We ran DD-RSH-CAM on O vacancy in Sr2GeO4 (space group Fddd) (remark: further charges may be stable) and found that its ε(+2/0) − Ev is 4.21 eV and its Ec − ε(+2/0) is 3.10 eV.
When orthorhombic PuPr₂N₄ (space group Pbam) is calculated with r2SCAN meta-GGA, the absolute local spin moment on Pu with SOC included and 4f moments omitted is 1.86 μB.